Calculated properties

Formula; Symmetry; Functional; Result
Pb₃GeSe₄; I4/mmm; MACE-MPA-0 (machine-learned potential); "unit cell volume 455.9 Å³; number of formula units Z 2"
TlAgCd2F8; Pmmm; r²SCAN; volume of the conventional unit cell (12 atoms) 163.3 Å³